[r2SCAN] orthorhombic PtSr2 (Pnnm): energy above hull (E_hull) = 12 meV per atom, cohesion energy = 3.79 eV atom⁻¹, total density of states (TDOS) at E_F = 0.26 per eV per atom, band-structure Sommerfeld coefficient γ_band = 1.83 mJ/(mol K²), volumetric mass density = 5.44 g/cm³, formation energy with SOC = -0.650 eV atom⁻¹
[r2SCAN] spinel Ga2MgO4: lattice vibrational entropy at 50 K = 3.5 J/(mol K), lattice vibrational entropy at 100 K = 18.9 J/(mol K), lattice vibrational entropy at 200 K = 64.4 J/(mol K), lattice vibrational entropy at 298 K = 109.9 J/(mol K), lattice vibrational entropy at 600 K = 212.8 J/(mol K), lattice vibrational entropy at 1000 K = 297.5 J/(mol K)
[PBEsol+DMFT] tetragonal ZnLi3Fe8Ge4 (I4/mmm): coefficient of the T-linear term in the electronic heat capacity = 270.1 mJ/(mol K²)
[PBEsol+DMFT] monoclinic CoIrSi2 (P2_1): coefficient of the T-linear term in the electronic heat capacity = 1.496 mJ/(mol K²)